Computed values

| Crystal | Space group | Theory | Result |
|---|---|---|---|
| Ni3Cu7 | C2/m | PBEsol+DMFT | electronic heat capacity coefficient γ 16.76 mJ/(mol K²) |
| PoSe5Tl4 | #87 | r2SCAN+rVV10 | energy above hull 35 meV/atom; cohesive energy 2.85 eV/atom; states at Fermi level 0.49 per eV per atom; unenhanced Sommerfeld coefficient 11.4 mJ/(mol K²); density 8.46 g/cm³; formation energy with spin-orbit coupling -0.262 eV/atom |